First-principles data

At the r²SCAN level, CaMo$_6$S$_8$ (R$\bar{3}$) shows a density of 5.18 g/cm3, an energy above the convex hull of competing phases of -17 meV per atom, a cohesive energy of 4.98 eV/atom and a DOS at the Fermi level of 0.68 per eV per atom.
At the PBE level, GdMgPt$_2$ (P6$_3$/mmc) shows a density of 11.81 g/cm3, an energy above the convex hull of competing phases of 19 meV per atom, a cohesive energy of 5.08 eV/atom and a DOS at the Fermi level of 0.37 per eV per atom.
At the r²SCAN level, Ba$_3$FeO$_5$ (Ibam) shows a density of 5.85 g/cm3 and a cohesive energy of 5.29 eV/atom.
At the r²SCAN level, Ti3Mo2Si3B (P63/mcm) shows a density of 5.82 g/cm3, an energy above the convex hull of competing phases of 26 meV per atom, a cohesive energy of 5.79 eV/atom and a DOS at the Fermi level of 0.45 per eV per atom.
According to r²SCAN, PbCdS2 (R-3m) has a density of 6.82 g/cm3 and an energy above the convex hull of competing phases of 56 meV per atom.
According to PBEsol, Na$_3$Co$_4$Ge$_4$ (I$\bar{4}$3m) has a density of 5.48 g/cm3 and a DOS at the Fermi level of 0.66 per eV per atom.
At the PBE level, Cs$_5$GdS$_4$ (I222) shows a density of 3.44 g/cm3, an energy above the convex hull of competing phases of 23 meV per atom and a cohesive energy of 3.28 eV/atom.
In the lab, NbAs (I41md) shows a density of 7.93 g/cm³ (tetragonal). According to r²SCAN, niobium arsenide (I4$_1$md) has a density of 7.92 g/cm3, an energy above the convex hull of competing phases of -107 meV per atom, a cohesive energy of 5.44 eV/atom and a DOS at the Fermi level of 0.06 per eV per atom.
According to r2SCAN+rVV10, BaSbS$_2$F (Pc) has a density of 4.44 g/cm3, an energy above the convex hull of competing phases of 17 meV per atom and a cohesive energy of 4.40 eV/atom.
At the r2SCAN+rVV10 level, Tl$_3$PTeSe$_2$ (Cm) shows a density of 7.55 g/cm3, an energy above the convex hull of competing phases of 57 meV per atom and a cohesive energy of 2.94 eV/atom.
When TiO2 (α) is measured, the density is 4.14 g/cm³. At the PBEsol level, titania (C2/m) shows a density of 4.06 g/cm3.
At the r2SCAN+rVV10 level, Hg$_5$Sn$_2$F$_{12}$ (P$\bar{1}$) shows a density of 7.40 g/cm3 and a cohesive energy of 3.14 eV/atom.
Experimentally, NaBO2 (R-3c) has a density of 2464 kg/m³ (298 K). At the r²SCAN level, sodium metaborate (P2$_1$/c) shows a density of 2.48 g/cm3 and an energy above the convex hull of competing phases of 35 meV per atom.
According to r²SCAN, Ra$_2$SrWO$_6$ (I4/m) has a density of 8.30 g/cm3, an energy above the convex hull of competing phases of -59 meV per atom and a cohesive energy of 5.92 eV/atom.
According to r²SCAN, NaMgAlI$_6$ (P$\bar{1}$) has a density of 3.88 g/cm3, an energy above the convex hull of competing phases of 42 meV per atom and a cohesive energy of 2.61 eV/atom.
At the r²SCAN level, PdPtAu (Cmcm) shows a density of 17.40 g/cm3, an energy above the convex hull of competing phases of 41 meV per atom, a cohesive energy of 4.42 eV/atom and a DOS at the Fermi level of 1.20 per eV per atom.
According to PBEsol, WPdSi (F$\bar{4}$3m) has a density of 10.63 g/cm3, an avg. NN distance r$_{NN}$ of 2.527 Å, an a-axis length of 5.837 Å and a mean bond length between the Pd site and its 8 nearest neighbours of 2.527 Å.
According to r2SCAN+rVV10, TlCuF5 (C2/c) has a density of 6.33 g/cm3, an energy above the convex hull of competing phases of 51 meV per atom and a cohesive energy of 3.48 eV/atom.
At the r²SCAN level, Ca$_3$Ir$_4$Ge$_4$ (I$\bar{4}$3m) shows a density of 8.99 g/cm3, an energy above the convex hull of competing phases of -1 meV per atom, a cohesive energy of 5.32 eV/atom and a DOS at the Fermi level of 0.59 per eV per atom.
According to r²SCAN, SrSnGeSe3S (No. 40) has a density of 4.65 g/cm3, an energy above the convex hull of competing phases of 6 meV per atom and a cohesive energy of 3.76 eV/atom.
According to r²SCAN, Ta$_3$NbOs$_4$Ga$_2$ (R$\bar{3}$m) has a density of 16.47 g/cm3, a cohesive energy of 7.20 eV/atom and a DOS at the Fermi level of 0.36 per eV per atom.
According to PBEsol, K$_3$Sc$_2$V$_3$O$_{12}$ (Ia$\bar{3}$d) has a density of 3.36 g/cm3.
In experiments on ZrAl (Cmcm), the density is 5.022 g/cm³ (X-ray density). According to r²SCAN, ZrAl (P4/mmm) has a density of 5.10 g/cm3, an energy above the convex hull of competing phases of 63 meV per atom, a cohesive energy of 5.12 eV/atom and a DOS at the Fermi level of 0.68 per eV per atom.
As measured, LaAlO3 (R-3c) has a density of 6.51 g/cm³ (pseudocubic perovskite, single crystal, 298 K). At the PBE level, rhombohedral LaAlO3 (R-3c) shows a density of 6.37 g/cm3, an energy above the convex hull of competing phases of -21 meV per atom and a cohesive energy of 6.68 eV/atom.
At the r²SCAN level, Li6TiSi2O9 (Cmc21) shows a density of 2.63 g/cm3 and a cohesive energy of 5.47 eV/atom.
According to r²SCAN, double perovskite Ba$_2$LuNbO$_6$ has a density of 7.16 g/cm3 and an energy above the convex hull of competing phases of -83 meV per atom.
When Na3UF7 (tetragonal, I4/mmm) is measured, the density is 4.49 g/cm³. According to r2SCAN+U, Na3UF7 (P41) has a density of 4.41 g/cm3 and an energy above the convex hull of competing phases of 44 meV per atom.
According to r²SCAN, Sc$_2$Ti$_2$B$_5$C (R$\bar{3}$m) has a density of 4.03 g/cm3, an energy above the convex hull of competing phases of 32 meV per atom, a cohesive energy of 6.53 eV/atom and a DOS at the Fermi level of 0.26 per eV per atom.
At the r²SCAN level, HfGe2 (Cmcm) shows a density of 10.09 g/cm3, an energy above the convex hull of competing phases of -20 meV per atom, a cohesive energy of 5.21 eV/atom and a DOS at the Fermi level of 0.27 per eV per atom.
According to r²SCAN, AgMg$_2$InTe$_4$ (P2$_1$/m) has a density of 5.38 g/cm3, an energy above the convex hull of competing phases of 135 meV per atom and a cohesive energy of 2.80 eV/atom.
At the r²SCAN level, ScW$_3$Re$_2$B$_4$ (Pmmm) shows a density of 14.57 g/cm3, a cohesive energy of 7.20 eV/atom and a DOS at the Fermi level of 0.47 per eV per atom.
According to r²SCAN, LiAu$_2$Al (Fm$\bar{3}$m) has a density of 11.71 g/cm3, a cohesive energy of 3.56 eV/atom and a DOS at the Fermi level of 0.24 per eV per atom.